Crystal  Symmetry  Method  Transverse speed of sound in a polycrystal [km/s]  Elastic Debye temperature [K]
orthorhombic Mg5TeSe4  Immm  GGA-PBEsol  3.057  363.3
monoclinic Cs6H4IBr  C2/m  MACE-MPA-0 (machine-learned potential)  1.335  130.8
monoclinic CdZn2STeSe  Cm  Stillinger-Weber (force field)  2.542  287.3
HfPd2Te6  R-3  GGA-PBEsol  1.154  130.9
Ru3Rh  Imm2  GGA-PBEsol  3.837  535.6
tetragonal ZrSnSiGeO8  I-4m2  BLYP  3.757  542.8
Ti2Mn3Fe  R-3m  GGA-PBEsol  3.325  482.7
rhombohedral BeCd3TeSe3  R3m  BEEF-vdW  1.851  202.8
monoclinic Ca6La3Al2GaN3  C2/m  PET-MAD-S 1.6 (machine-learned potential)  3.206  365.6
monoclinic K2CaSn2S4  C2/m  r²SCAN  1.971  207.7
Nb2TaV3  R-3m  SevenNet-0 (machine-learned potential)  2.111  281.6
KRbMg3GeP4  P2  PET-MAD-S 1.6 (machine-learned potential)  2.509  282.2